1. Li2B5C2N3 [C2221, orthorhombic], neutral N vacancy (V_N): DFT-r2SCAN change of the net moment by a vacancy 1 μB
2. In2BiSe [P-3m1, trigonal], neutral Se vacancy (V_Se): r2SCAN+rVV10 change of the net moment by a vacancy 0.00 μB
3. Y3Mg2CrS8 [R-3m, rhombohedral], neutral Cr vacancy (V_Cr): DFT-r2SCAN change of the net moment by a vacancy 2 μB
4. Ni13FeO14 [C2/m], neutral Ni vacancy: r2SCAN+U change of the net moment by a vacancy 2 μB
5. MgV2Ru3 [P-3m1, trigonal], neutral vanadium vacancy (Vac_V): DFT-r2SCAN change of the net moment by a vacancy 0.00 μB
6. Pb2HfO6 [P42/mnm, tetragonal], neutral O vacancy (V_O): DFT-r2SCAN change of the net moment by a vacancy 0.00 μB
7. Mg3AsN [R-3c, rhombohedral], neutral N vacancy (V_N): DFT-r2SCAN change of the net moment by a vacancy 0.00 μB
8. TmGaS3 [Ama2, orthorhombic], neutral S vacancy (V_S): HSE06+D3 (remark: 4f moments left out) change of the net moment by a vacancy 0.00 μB
9. Y11Pd4Cd9 [Cmmm], neutral Cd vacancy: DFT-r2SCAN change of the net moment by a vacancy 0.00 μB